At the r2SCAN, harmonic level, natisite-type lithium titanium silicate shows a lowest optical phonon at Γ (negative if imaginary) by r2SCAN of -28 cm⁻¹, a highest phonon at Γ without the LO shift by r2SCAN of 1008 cm⁻¹, a lowest phonon among the waves that double the cell (negative if imaginary) by r2SCAN of -92 cm⁻¹, a most imaginary phonon (negative, or 0 if there is none) by r2SCAN of -92 cm⁻¹ and a top of the phonon spectrum by r2SCAN of 1054 cm⁻¹.
According to r2SCAN, harmonic, bismuth oxyfluoride (BiOF) (space group I-4, No. 82) has a lowest optical phonon at Γ (negative if imaginary) by r2SCAN of 58 cm⁻¹, a highest phonon at Γ without the LO shift by r2SCAN of 521 cm⁻¹, a lowest phonon among the waves that double the cell (negative if imaginary) by r2SCAN of 14 cm⁻¹, a most imaginary phonon (negative, or 0 if there is none) by r2SCAN of 0 cm⁻¹, a top of the phonon spectrum by r2SCAN of 547 cm⁻¹ and a mean phonon frequency by r2SCAN of 231 cm⁻¹.